{"compound": "HgNa2O2", "space_group": "I4/mmm", "method": "PBEsol", "lowest q = 0 optical phonon frequency ν_opt (minus sign if imaginary) [cm-1]": 103.9, "average lattice thermal conductivity at 300 K [W/mK]": 4.998, "300 K lattice thermal conductivity (LTC) transverse to the c axis [W/mK]": 4.359, "c-axis lattice thermal conductivity at 300 K [W/mK]": 6.275, "mean κ_lat of the monoisotopic crystal at T = 300 K [W/mK]": 5.027}